Simulation summary

Calculations on AgAu2GeSe4 [I222, #23] with r2SCAN+rVV10 yield an Ag 4d contribution to N(EF) in states per eV per Ag atom of 0.62, an Au 5d contribution to N(EF) in states per eV per Au atom of 0.39, a Ge 4s contribution to N(EF) in states per eV per Ge atom of 0.008, a Ge 4p contribution to N(EF) in states per eV per Ge atom of 0.052 and a Se 4p contribution to N(EF) in states per eV per Se atom of 0.88.